Computed values

Q: What does r2SCAN give for RhF₆ (rhodium hexafluoride) (space group R3̄)?
A: The net moment per formula unit is 0.00 μB.